DFT results

Within r2SCAN + SOC, holes in CsPb(CO3)F in P-6m2 is found to have a Seebeck coefficient (1e+18 cm⁻³ doping, 300 K) of 542 uV/K, a Seebeck coefficient (1e+19 cm⁻³ doping, 300 K) of 345 uV/K, a Seebeck coefficient (1e+20 cm⁻³ doping, 300 K) of 165 uV/K and a Seebeck coefficient (1e+21 cm⁻³ doping, 300 K) of 47 uV/K.